film of RhGe on GaN(000-1); r2SCAN; interfacial energy per unit area (γ<sub>int</sub>): 1.54 J m-2
Ca2Hf3O8 (C2/m), interstitial C; r²SCAN, against HSE06's band edges; E<sub>C</sub> − E<sub>D</sub>: 2.33 eV; acceptor charge transition level referenced to the VBM: 3.79 eV; distance of the deepest charge transition level from the closer band edge: 2.33 eV
orthorhombic Mg<sub>2</sub>GeS<sub>4</sub> (#62), magnesium antisite on the germanium site; r²SCAN with HSE06 band edges (remark: further charges may be stable); transition level ε(−/2+) measured from the VBM: 1.10 eV; transition level ε(−/2+) measured down from the CBM: 2.40 eV; transition level ε(2−/−) measured from the VBM: 1.40 eV; transition level ε(2−/−) measured down from the CBM: 2.10 eV
orthorhombic C<sub>2</sub>Cl<sub>4</sub>N<sub>3</sub>P (#63), +1.5% (010) biaxial strain; LDA; computed E<sub>g</sub> (direct): 3.436 eV
orthorhombic Ba-Au-Zn compound Ba<sub>2</sub>Au<sub>3</sub>Zn<sub>5</sub> (#72); r2SCAN; mean Ba Bader volume: 25.8 Å^3; mean Au Bader volume: 28.0 Å^3; mean Zn Bader volume: 17.7 Å^3
monoclinic Ba<sub>5</sub>Hg<sub>2</sub>Sb<sub>4</sub>O<sub>2</sub> (#12); r²SCAN+rVV10; barium 5p occupation number per atom: 5.9; mean energy of the filled barium 5p states measured from the Fermi level: -13.19 eV; mercury 5d occupation number per atom: 9.9; mean energy of the filled mercury 5d states measured from the Fermi level: -7.50 eV; antimony 5s occupation number per atom: 1.8; mean energy of the filled antimony 5s states measured from the Fermi level: -8.99 eV
tetragonal Mn-Ni-Pd-Cu compound Mn<sub>2</sub>Ni<sub>2</sub>PdCu (#139), I4/mmm chemical order, 56% hetero-pairs; PBEsol+DMFT; largest lasting magnetic moment of any d shell in the paramagnetic regime: 3.764 μ_B; highest instantaneous on-site magnetic moment of the d electrons: 3.877 μ_B
rhombohedral Ba<sub>2</sub>PCl (#166); r²SCAN+rVV10; mean atoms-in-molecules (AIM) charge on Ba: 1.38 e; mean atoms-in-molecules (AIM) charge on P: -1.89 e; mean atoms-in-molecules (AIM) charge on Cl: -0.87 e
monoclinic manganese gallium fluoride (MnGaF<sub>5</sub>) (#15); r²SCAN+U; logarithmic volume derivative of the magnetic moment: 0.02; inverse volume compressibility: 86.5 GPa
orthorhombic silver sulfide (Ag<sub>2</sub>S) (#63), (102) slab, outermost layer Ag<sub>2</sub>S, subsurface Ag<sub>2</sub>S, from the bulk band edges; HSE06; surface EA: 4.04 eV [expt.: Ag2S (P21/c): surface electron affinity 3.66 eV]
rhombohedral Y-Mn-Ni compound Y<sub>2</sub>Mn<sub>2</sub>Ni<sub>15</sub> (#166); r2SCAN; saturation magnetization: 0.73 T; P(E<sub>F</sub>): -64 %
orthorhombic NiGaBO<sub>4</sub> (#63); r²SCAN+U; V<sub>zz</sub> at the Ni nucleus: -0.75 ×10²¹ V/m²; electric field gradient asymmetry η at the nickel nucleus: 0.71; magnitude of C<sub>Q</sub>(Ni): 2.93 MHz; highest-frequency Ni NQR line: 1.58 MHz; V<sub>zz</sub> at the Ga nucleus: 8.51 ×10²¹ V/m²; electric field gradient asymmetry η at the gallium nucleus: 0.96
tetragonal Sc-Rh-Ga compound Sc<sub>2</sub>RhGa<sub>8</sub> (#123), (113) slab; r2SCAN; surface energy: 1.06 J m-2
monoclinic potassium promethium yttrium selenide (K<sub>3</sub>Pm<sub>2</sub>YSe<sub>6</sub>) (#12); r²SCAN+rVV10; formation energy per atom: -2.05 eV per atom
tetragonal CaBiSe<sub>2</sub>F (#129); r²SCAN+rVV10 shifted to the HSE06 gap; computed E<sub>onset</sub> − E<sub>g</sub>: 0.02 eV; lowest photon energy with direct absorption coefficient α<sub>dir</sub> ≥ 10 μm⁻¹: 1.40 eV; ideal solar conversion efficiency of a 0.5 micron thick PV cell without phonon-assisted absorption: 30.7 %
tetragonal FrRbK<sub>2</sub>OI<sub>2</sub> (#107); PET-MAD-S 1.6 (machine-learned potential); lowest optical phonon frequency at Γ (imaginary shown as negative): 32.74 cm-1
rhombohedral CoZr<sub>4</sub>(AsO<sub>4</sub>)<sub>6</sub> (#148); r²SCAN+U; computed direct band gap: 3.83 eV; computed E<sub>gap</sub> with SO coupling: 3.83 eV
hexagonal Au-In compound Au<sub>10</sub>In<sub>3</sub> (#176); r2SCAN; C11: 157 GPa; C12: 122 GPa; C13: 120 GPa; C33: 151 GPa; C44: 19.7 GPa
orthorhombic Ta-W-Mn compound Ta<sub>3</sub>WMn<sub>4</sub> (#47); r2SCAN; mean atoms-in-molecules (AIM) charge on Ta: 0.79 e; mean atoms-in-molecules (AIM) charge on W: -0.06 e; mean atoms-in-molecules (AIM) charge on Mn: -0.58 e
triclinic calcium chromium phosphide (Ca<sub>2</sub>CrP<sub>3</sub>) (#2), -1% (001) biaxial strain; SCAN+rVV10; D(E) averaged from about 0.4 eV below to about 0.4 eV above E<sub>F</sub>: 0.387 states/eV per atom
film of NiSi on Si(100), with Zr segregation; r2SCAN; interfacial energy per unit area (γ<sub>int</sub>): 1.06 J m-2
orthorhombic lead yttrium indium sulfide (Pb<sub>2</sub>YInS<sub>5</sub>) (#36); r²SCAN+rVV10; mean atoms-in-molecules (AIM) charge on Pb: 1.11 e; mean atoms-in-molecules (AIM) charge on Y: 2.02 e; mean atoms-in-molecules (AIM) charge on In: 1.31 e; mean atoms-in-molecules (AIM) charge on S: -1.11 e
a-P<sub>2</sub>O<sub>5</sub>/SiGe interface; r2SCAN (remark: a learned potential made the glass; this method failed its lab check); density ρ of the insulating film: 1.923 g/cm^3; ε<sub>inf</sub> (insulator): 1.993
NaCsSeF6 (#149); r2SCAN; V<sub>zz</sub> at the Cs nucleus: -7.33 ×10²¹ V/m²; electric field gradient asymmetry η at the cesium nucleus: 0.00; magnitude of C<sub>Q</sub>(Cs): 0.608 MHz; highest-frequency Cs NQR line: 0.130 MHz; V<sub>zz</sub> at the Na nucleus: 0.74 ×10²¹ V/m²; electric field gradient asymmetry η at the sodium nucleus: 0.00
tetragonal Ba-Au-In-Ga compound Ba<sub>2</sub>AuIn<sub>3</sub>Ga<sub>4</sub> (#115); r2SCAN; hyperbolic spectral bandwidth Δ(ħω): 0.00 eV; average imaginary part of the interband relative permittivity (800–2500 nm): 30
orthorhombic Hf-Zr-Ta-Mn compound Hf<sub>2</sub>ZrTa<sub>3</sub>Mn<sub>6</sub> (#65); r2SCAN; mass per unit volume: 12.27 g/cm^3; average nearest-neighbor distance ⟨d<sub>NN</sub>⟩: 2.659 Å; unit-cell edge length a: 4.376 Å; b-axis length: 13.12 Å; lattice constant c: 6.226 Å; mean bond length at the Hf site for 8-fold coordination: 2.730 Å
cubic calcium manganese chromium selenide (CaMnCr<sub>4</sub>Se<sub>8</sub>) (#216), +1% [111] uniaxial strain, lateral dimensions fixed; r2SCAN (remark: without LO-TO splitting); highest optical phonon frequency at Γ: 283 cm-1
monoclinic lithium calcium cerium sulfide (Li<sub>2</sub>CaCeS<sub>4</sub>) (#10); r2SCAN; convex hull distance ΔE<sub>hull</sub>: 32 meV/atom; energy of cohesion: 4.55 eV per atom; mass per unit volume: 3.18 g/cm^3
orthorhombic Ru<sub>2</sub>I<sub>5</sub>Cl (#38); r²SCAN+rVV10; mean atoms-in-molecules (AIM) charge on Ru: 0.56 e; mean atoms-in-molecules (AIM) charge on I: -0.13 e; mean atoms-in-molecules (AIM) charge on Cl: -0.45 e
cubic manganese fluoride (MnF<sub>2</sub>) (#205); r²SCAN+U+rVV10; mass per unit volume: 4.33 g/cm^3; energy relative to competing phases: -211 meV/atom [expt.: MnF2 (P42/mnm): density 3.98 g/cm³ (given as specific gravity)]
LuAlO3 (Cmcm); r2SCAN; average volume per atom: 12.1 Å3/atom
cubic perovskite RbZnF<sub>3</sub>; r2SCAN; shear modulus: 41 GPa; Young's modulus E: 106 GPa